DFT results

formula  symmetry  system  functional  remark  result
RbNF6  #148  -  DFT-r2SCAN  -  hull distance 256 meV atom⁻¹; cohesive energy (E_coh) 2.14 eV per atom; theoretical density 3.28 g/cm³
Im-3m Ta(110) on I-42d CdGeAs2(110)  -  -  r²SCAN+rVV10 with HSE06 band edges  this method failed a lab check: a barrier's change between two metals on one substrate  n-type SBH -0.22 eV; p-type SBH 0.67 eV
Ba2Cu2ZrS5  #12  hole-type charge carriers  HSE06 + spin-orbit coupling  -  Seebeck coefficient at 600 K and a carrier concentration of 1e+18 cm⁻³ 619 μV K⁻¹; Seebeck coefficient at 600 K and a carrier concentration of 1e+19 cm⁻³ 423 μV K⁻¹; Seebeck coefficient at 600 K and a carrier concentration of 1e+20 cm⁻³ 243 μV K⁻¹; Seebeck coefficient at 600 K and a carrier concentration of 1e+21 cm⁻³ 100 μV K⁻¹
1T-TiSe2  #164  uniaxially strained by -0.75% along [1-100]  MS2  -  mean density of states in a window of roughly ±0.2 eV centred on EF 0.222 states/eV per atom; average Fermi velocity 3.396 10⁵ m/s